DFT results

Calculations on LiSrScCl6 (P-31c) with r2SCAN+rVV10 yield an EFG V_zz (Li) of -0.007 ×10²¹ V/m², a η_Q(Li) of 0.00, an absolute value of eQV_zz/h at the lithium nucleus of 0.0066 MHz, a highest NQR transition frequency for Li of 0.0033 MHz, an EFG V_zz (Sr) of -0.80 ×10²¹ V/m² and a η_Q(Sr) of 0.00.

Calculations on Ca2BiIrO6 (R-3) with DFT-r2SCAN yield an EFG V_zz (O) of 8.96 ×10²¹ V/m², a η_Q(O) of 0.38, an absolute value of eQV_zz/h at the oxygen nucleus of 5.55 MHz and a highest NQR transition frequency for O of 1.62 MHz.